First-principles data

Crystal, Space group, Theory, Volume per atom [Å³/atom]
Sc₅Ni₂Te, "I4/mcm, No. 140", DFT (r2SCAN), 19.9
CsIn2ZrCl8, P-1, r2SCAN+rVV10, 30.7
BaMg3Ga, P21/m, DFT (r2SCAN), 27.8
RbHgAuS2, Cmme, r2SCAN+SOC, 28.0